When NaGdSe2 (No. 166) (for T = 300 K) is calculated with r²SCAN+rVV10, the frequency below which heat is carried (50%) is 67 cm-1 and the frequency below which heat is carried (90%) is 134 cm-1.
We ran r2SCAN meta-GGA on Sr2ScAlO5 (No. 36) (for T = 300 K) and found that its frequency below which heat is carried (50%) is 73 cm-1 and its frequency below which heat is carried (90%) is 266 cm-1.
When IrTe6Br3 (No. 167) (for T = 300 K) is calculated with r²SCAN+rVV10, the frequency below which heat is carried (50%) is 31 cm-1 and the frequency below which heat is carried (90%) is 98 cm-1.
When MgZnO2 (Pna21) (at 600 K) is calculated with r2SCAN meta-GGA, the frequency below which heat is carried (50%) is 70 cm-1 and the frequency below which heat is carried (90%) is 168 cm-1.
When norrishite (KLiMn2Si4O12) (for T = 300 K) is calculated with r²SCAN+U, the frequency below which heat is carried (50%) is 139 cm-1 and the frequency below which heat is carried (90%) is 323 cm-1.
When Ba2Mn2O5 (No. 55) (for T = 600 K) is calculated with r²SCAN+U, the frequency below which heat is carried (50%) is 63 cm-1 and the frequency below which heat is carried (90%) is 242 cm-1.
We ran r²SCAN+U on La2CoGeO6 (P21/c) (at 600 K) and found that its frequency below which heat is carried (50%) is 54 cm-1 and its frequency below which heat is carried (90%) is 256 cm-1.
We ran r2SCAN meta-GGA on Cs2Ti(IO3)6 (No. 148) (for T = 300 K) and found that its frequency below which heat is carried (50%) is 30 cm-1 and its frequency below which heat is carried (90%) is 176 cm-1.
We ran r2SCAN meta-GGA on Zn5In2S8 (No. 119) (for T = 300 K) and found that its frequency below which heat is carried (50%) is 43 cm-1 and its frequency below which heat is carried (90%) is 70 cm-1.
When InGaN2 (No. 122) (for T = 300 K) is calculated with r2SCAN meta-GGA, the frequency below which heat is carried (50%) is 80 cm-1 and the frequency below which heat is carried (90%) is 190 cm-1.
We ran r2SCAN meta-GGA on fluorite cadmium difluoride (for T = 300 K) and found that its frequency below which heat is carried (50%) is 99 cm-1 and its frequency below which heat is carried (90%) is 262 cm-1.
When Ba3Mg2As4 (No. 12) (for T = 600 K) is calculated with r²SCAN+rVV10, the frequency below which heat is carried (50%) is 43 cm-1 and the frequency below which heat is carried (90%) is 99 cm-1.
We ran r2SCAN meta-GGA on strontium aluminosilicate (No. 165) (for T = 300 K) and found that its frequency below which heat is carried (50%) is 81 cm-1 and its frequency below which heat is carried (90%) is 305 cm-1.
When alpha-iron(II) sulphate (for T = 600 K) is calculated with r²SCAN+U, the frequency below which heat is carried (50%) is 84 cm-1 and the frequency below which heat is carried (90%) is 211 cm-1.
We ran r2SCAN meta-GGA on thulium pentaphosphide (No. 11) (for T = 600 K) and found that its frequency below which heat is carried (50%) is 51 cm-1 and its frequency below which heat is carried (90%) is 140 cm-1.
We ran r2SCAN meta-GGA on MnCrVS4 (Cm) (at 300 K) and found that its frequency below which heat is carried (50%) is 63 cm-1 and its frequency below which heat is carried (90%) is 150 cm-1.
When calcium hafnium sulfide (No. 62) (for T = 300 K) is calculated with r2SCAN meta-GGA, the frequency below which heat is carried (50%) is 44 cm-1 and the frequency below which heat is carried (90%) is 130 cm-1.
We ran r2SCAN meta-GGA on SrZrTeO6 (No. 149) (for T = 600 K) and found that its frequency below which heat is carried (50%) is 65 cm-1 and its frequency below which heat is carried (90%) is 213 cm-1.
When Zn2ScSbO6 (No. 146) (for T = 600 K) is calculated with r2SCAN meta-GGA, the frequency below which heat is carried (50%) is 61 cm-1 and the frequency below which heat is carried (90%) is 267 cm-1.
When Cd2SnSiP4 (No. 82) (for T = 300 K) is calculated with r2SCAN meta-GGA, the frequency below which heat is carried (50%) is 34 cm-1 and the frequency below which heat is carried (90%) is 62 cm-1.
When AgGaCr4S8 (No. 216) (for T = 300 K) is calculated with r2SCAN meta-GGA, the frequency below which heat is carried (50%) is 38 cm-1 and the frequency below which heat is carried (90%) is 138 cm-1.
We ran r2SCAN meta-GGA on IrBiP (No. 14) (for T = 600 K) and found that its frequency below which heat is carried (50%) is 58 cm-1 and its frequency below which heat is carried (90%) is 101 cm-1.
When LiSi2N3 (No. 36) (for T = 300 K) is calculated with r2SCAN meta-GGA, the frequency below which heat is carried (50%) is 148 cm-1 and the frequency below which heat is carried (90%) is 288 cm-1.
We ran r²SCAN+rVV10 on AlOCl (Pmmn) (at 600 K) and found that its frequency below which heat is carried (50%) is 75 cm-1 and its frequency below which heat is carried (90%) is 345 cm-1.
We ran r²SCAN+U on FeTiF6 (P-1) (at 300 K) and found that its frequency below which heat is carried (50%) is 65 cm-1 and its frequency below which heat is carried (90%) is 456 cm-1.
We ran r2SCAN meta-GGA on Gd2CuO4 (Cmce) (at 600 K) and found that its frequency below which heat is carried (50%) is 71 cm-1 and its frequency below which heat is carried (90%) is 425 cm-1.
We ran r2SCAN meta-GGA on Sr3MgPdO6 (No. 167) (for T = 300 K) and found that its frequency below which heat is carried (50%) is 72 cm-1 and its frequency below which heat is carried (90%) is 194 cm-1.
When Y4N2Te2S (No. 12) (for T = 600 K) is calculated with r2SCAN meta-GGA, the frequency below which heat is carried (50%) is 57 cm-1 and the frequency below which heat is carried (90%) is 172 cm-1.
We ran r2SCAN meta-GGA on Sr2CaO3 (No. 70) (for T = 300 K) and found that its frequency below which heat is carried (50%) is 51 cm-1 and its frequency below which heat is carried (90%) is 117 cm-1.
When Mg4ZnO5 (No. 12) (for T = 600 K) is calculated with r2SCAN meta-GGA, the frequency below which heat is carried (50%) is 104 cm-1 and the frequency below which heat is carried (90%) is 418 cm-1.
When half-Heusler ZrPdPb (F-43m) (at 300 K) is calculated with r2SCAN meta-GGA, the frequency below which heat is carried (50%) is 43 cm-1 and the frequency below which heat is carried (90%) is 88 cm-1.
We ran r²SCAN+rVV10 on BaAgP (No. 194) (for T = 300 K) and found that its frequency below which heat is carried (50%) is 61 cm-1 and its frequency below which heat is carried (90%) is 109 cm-1.